| Compound | Space group | System | Functional | Paramagnet's largest lasting local moment along one axis by DMFT [μB] | Largest instantaneous local moment along one axis by DMFT [μB] |
|---|---|---|---|---|---|
| bixbyite Ti2O3 | Ia-3 | double counting: following, bands: r2scan, kelvin: 600 | r2SCAN+DMFT at 600 K, paramagnetic | 0.94 | 1.31 |